Calculated properties

Task: estimate the DFT (r2SCAN) result for WGdN₃ [P2₁/m].
Answer: modulus of the Gd atomic spin moment with SO coupling 6.83 μ_B

Q: What does r2SCAN+U give for UEu₂F₈ [I4/mmm]?
A: The modulus of the Eu atomic spin moment with SO coupling is 6.50 μ_B, the modulus of the U atomic spin moment with SO coupling is 2.16 μ_B and the net spin moment with SOC is 15.85 μB per formula unit.

Task: estimate the DFT (r2SCAN) result for Ti₄GeBi₂ [I4/mcm].
Answer: modulus of the Ti atomic spin moment with SO coupling 0.53 μ_B

Q: What does r2SCAN+U give for CrFr₂F₅ [P4/mmm]?
A: The modulus of the Cr atomic spin moment with SO coupling is 2.39 μ_B.

Task: estimate the DFT (r2SCAN) result for PuScCa₂N₄ [P2/m].
Answer: modulus of the Pu atomic spin moment with SO coupling 2.64 μ_B

Q: What does r2SCAN+U+rVV10 give for Tl3Co2Br8 [P-1]?
A: The modulus of the Co atomic spin moment with SO coupling is 2.53 μ_B and the net spin moment with SOC is 5.07 μB per formula unit.

Task: estimate the DFT (r2SCAN) result for Mn₃Ba₂Sb₂O₂ [I4/mmm].
Answer: modulus of the Mn atomic spin moment with SO coupling 4.09 μ_B

Q: What does DFT (r2SCAN) give for IrAcBa₂O₆ [C2/m]?
A: The modulus of the Ir atomic spin moment with SO coupling is 0.74 μ_B.

Q: What does DFT (r2SCAN) give for OsRa₃O₆ [I4/m]?
A: The modulus of the Os atomic spin moment with SO coupling is 0.80 μ_B.

Q: What does r2SCAN+U give for MoNpCa₂O₆ [P2₁/c]?
A: The modulus of the Np atomic spin moment with SO coupling is 1.84 μ_B, the modulus of the Mo atomic spin moment with SO coupling is 1.68 μ_B and the net spin moment with SOC is 4.88 μB per formula unit.

Task: estimate the r2SCAN+U+rVV10 result for Ni₂AgI₆ [P3̄1m].
Answer: modulus of the Ni atomic spin moment with SO coupling 1.51 μ_B

Q: What does DFT (r2SCAN) give for KAm2NbO6 [C2/m]?
A: The modulus of the Am atomic spin moment with SO coupling is 5.22 μ_B.